Simulation summary

C21H14FIO2S [P-1]
functional: r2SCAN+rVV10
unit cell volume: 855.2 Å³
number of atoms in the cell: 80
volume per atom: 10.69 Å³

SrCaZr2N4 [Imma]
functional: DFT (PBEsol)
unit cell volume: 435.1 Å³
number of atoms in the cell: 32

Ba5Bi2OTe [P4/mmm]
functional: DFT (PBEsol)
unit cell volume: 340.8 Å³
number of atoms in the cell: 9

Ba2PtHgN [P4/mmm, no. 123]
functional: MACE-MPA-0 (machine-learned potential)
unit cell volume (Z = 1): 138.1 Å³